First-principles data

C6H3OP (Pnma) by r2SCAN+rVV10 shifted to the HSE06 gap => static refractive index n(0) 1.75, ε_inf 3.05, refractive index n (λ = 589 nm) 1.79, static electronic birefringence 0.117, birefringence at 589 nm 0.134, V-number 25
orthorhombic Rh4Zr3Ge2Si2 (Immm) by DFT-r2SCAN => L* (CIELAB colour) 78, color coordinate a* -2, CIELAB b* (+ yellow, − blue) 3, CIELAB chroma C* 3
AlAsO3 (Pnma) by DFT-HSE06 => magnetization M 0.00 Bohr magnetons per atom
trigonal SnFr2H6 (P-3m1) by DFT-r2SCAN => m_h* (harmonic average over directions) 1.271 m0, G_H 9.86 GPa, Young's modulus (Voigt–Reuss–Hill average) 24.50 GPa, single-crystal elastic constant C11 36.75 GPa, single-crystal elastic constant C12 12.30 GPa
monoclinic AgGdP4O12 (P2_1/c) by DFT-r2SCAN => effective density of states for holes at room temperature 2.1e+21 cm⁻³, valence-band separation E_v1 − E_v2 within the VBM spin channel 0.00 eV, absolute VBM↑–VBM↓ separation 0.00 eV
CdSnZn2O4 (Imm2) by r2SCAN+D3(BJ) (remark: doubtful: it includes the strain energy of another functional's geometry) => formation energy -1.17 eV/atom
monoclinic PbSrSiS4 (P2_1/m) by r2SCAN shifted to the HSE06 gap + SOC => static refractive index n(0) 2.49, ε_inf 6.19, refractive index n (λ = 589 nm) 2.67, static electronic birefringence 0.112, birefringence at 589 nm 0.148, photon energy at which the direct absorption coefficient reaches 1 μm⁻¹ 2.79 eV
monoclinic TiUBaO6 (100) (P2_1/c), top layer Ba, then O, from the bulk band edges by DFT-r2SCAN => surface EA 1.66 eV
fcc Cu(110) with a cubic YH2(111) overlayer, coincidence cell 3 by r2SCAN+rVV10 => work of separation W_sep 1.90 J m⁻², minimum interfacial distance 1.70 Å, interfacial contact potential -1.56 eV
tetragonal PdRh2Hf (P4/mmm) by DFT-r2SCAN (remark: metallic, and in good metals electrons carry most of the heat) => electronic thermal conductivity from the Wiedemann–Franz law at room temperature 55 W/m-K, ratio of bulk to shear moduli (K/G) 2.05, v_l 5.27 km/s, transverse wave speed c_T 2.86 km/s, average sound velocity 3.19 km/s, θ_D 384 K, κ_L,min 1.0 W/m-K
tetragonal Al3Au4CuY2 (P-4m2) by DFT-r2SCAN => computed electronic band gap E_g with SOC included 0.00 eV
Ru5GaAl4 (P4/mmm) by DFT-r2SCAN => volume-normalized absorption cross section of a small nanosphere in water (400–700 nm) 27 μm²/μm³, volume-normalized absorption cross section of a small nanosphere in water (700–1350 nm) 2.4 μm²/μm³
trigonal Pd2SrRaO6 (P3m1) by TPSSh => computed band gap 2.61 eV
cubic MnMg6Se8 (Fm-3m), at 300 kelvin by DFT-r2SCAN => median heat-carrier MFP 24 nm, κ-weighted median phonon speed 2.4 km/s, median relaxation time τ of the heat carriers 9.4 ps
CdGaSbSe (R3m), Sb on Se's site by r2SCAN+rVV10 with HSE06 band edges => (0/-) level relative to the valence band maximum 0.03 eV, (0/-) level's depth below the conduction band minimum 0.94 eV
cubic WHg12Mg3Se16 (I-43m) by r2SCAN+rVV10 => formation energy -0.36 eV/atom
tetragonal PtIr6Rh (P4/mmm) by DFT-r2SCAN => average imaginary part of the interband relative permittivity (800–2500 nm) 60
tetragonal VNb2Ti (P4/mmm) by DFT-r2SCAN => ε_2 at 3 eV excluding the intraband (Drude) term 18, ε_2 at 5 eV excluding the intraband (Drude) term 13
CuAu5 (P4/mmm) by DFT-r2SCAN => Bader volume averaged over Cu sites 10.8 Å^3, Bader volume averaged over Au sites 17.7 Å^3
tetragonal RDP (I-42d) by r2SCAN shifted to the HSE06 gap => photon energy at which the direct absorption coefficient reaches 1 μm⁻¹ 8.43 eV, computed E_onset − E_g 1.11 eV, photon energy at which the direct absorption coefficient reaches 10 μm⁻¹ 9.05 eV, absorption coefficient at 589 nm from direct transitions 0.00 per μm, maximum theoretical PV efficiency for a 0.5-micrometer-thick absorber (direct absorption only) 0.0 %
orthorhombic CdRb2H4 (Pnma) by DFT-r2SCAN => main component V_zz of the EFG tensor at Cd 2.00 ×10²¹ V/m², EFG asymmetry (Cd) 0.31
NdBi2O4I (P4/mmm), F on O's site, in the growth that favours it most by r2SCAN with HSE06 band edges (remark: further charges may be stable) => E_form at the VBM (q = +1) -1.41 eV, E_form at the VBM (q = 0) 0.63 eV
trigonal Sn6PtSr2 (P-3m1) by DFT-r2SCAN => L* (CIELAB colour) 83, color coordinate a* -1, CIELAB b* (+ yellow, − blue) 0.00, CIELAB chroma C* 1
monoclinic ZrHf2S6 (C2/m) by r2SCAN+rVV10 => elastic modulus c11 45.6 GPa, elastic modulus c12 18.9 GPa, elastic modulus c13 43.9 GPa, elastic modulus c22 145 GPa, elastic modulus c23 19.0 GPa, elastic modulus c33 62.8 GPa
tetragonal Pt4RuFe3 (I4/mmm) by DFT-HSE06 (remark: not the ground state) => formation energy -0.42 eV/atom
monoclinic WSn2O5 (P2_1/c), at 300 kelvin by r2SCAN+rVV10 => median v_g of heat-carrying phonons along the direction of lowest κ 1.2 km/s, median relaxation time of heat-carrying phonons along the lowest-κ direction 13 ps
trigonal Ti3TeSe6 (P-3m1) by r2SCAN+rVV10 => ω_p 3.48 eV, root-mean-square Fermi velocity 5.97 ×10⁵ m/s, electrical resistivity times electron MFP 31.3 ×10⁻¹⁶ Ω m², minimum unscreened plasma frequency 0.52 eV, maximum plasma energy ħω_p 4.24 eV, resistivity × MFP along the best axis 21.2 ×10⁻¹⁶ Ω m²
rhombohedral CdK4AsP (R3m) by r2SCAN+rVV10 shifted to the HSE06 gap => computed E_onset − E_g 0.67 eV, photon energy at which the direct absorption coefficient reaches 10 μm⁻¹ 2.55 eV, absorption coefficient at 589 nm from direct transitions 1.8 per μm, maximum theoretical PV efficiency for a 0.5-micrometer-thick absorber (direct absorption only) 16.3 %
monoclinic Pt6NiMo (C2/m) by DFT-r2SCAN (remark: metallic, and in good metals electrons carry most of the heat) => ratio of bulk to shear moduli (K/G) 2.70, v_l 4.57 km/s, transverse wave speed c_T 2.28 km/s, average sound velocity 2.55 km/s, θ_D 310 K, κ_L,min 0.84 W/m-K
trigonal Ca3Ga3Ge2TaO14 (P321), hydrogen interstitial (H_{i}) by r2SCAN, against HSE06's band edges => donor ionization energy ΔE_D from the conduction band edge 1.20 eV, defect acceptor level above the valence band edge 4.26 eV, deepest defect energy level (above the VBM or below the CBM, whichever is closer) 1.20 eV, H⁺ interstitial formation energy at the top of the valence band (chemical potential from H2 gas) -2.70 eV
rhombohedral Al2O3(01-12) with a rhombohedral B(01-12) overlayer by r2SCAN+rVV10 => work of separation W_sep 2.75 J m⁻², minimum interfacial distance 1.48 Å, interface dipole Δ 2.04 eV
monoclinic AgRb2As3Se6 (P2_1/c), selenium interstitial (Se_{i}) by r2SCAN+rVV10 with HSE06 band edges (remark: further charges may be stable) => (0/2-) level relative to the valence band maximum 1.33 eV, (0/2-) level's depth below the conduction band minimum 0.81 eV